Calculated properties

With r²SCAN+rVV10 with HSE06 band edges, we obtain for a Ta2C (0001) (P-3m1)/Zn2SnO4 (101) (Imma) [spinel (111)] Schottky contact (remark: this method failed a lab check: a barrier's change between two metals on one substrate) an electron barrier of -0.484 eV and a hole barrier of 3.30 eV. Calculations on Mo3Si on Si(110), with segregated Ge with r²SCAN with HSE06 band edges (remark: this method failed its lab check) yield an electron barrier of 0.51 eV and a hole barrier of 0.61 eV.